Simulation summary

SevenNet-0 (machine-learned potential) gives In$_3$NAs$_2$ in P3m1 a cell volume V of 147.5 Å³ and a number of atoms in the cell of 6. optPBE-vdW predicts that PbZn4Se5 in I4/mmm has a cell volume V of 446.3 Å³ and a number of atoms in the cell of 20.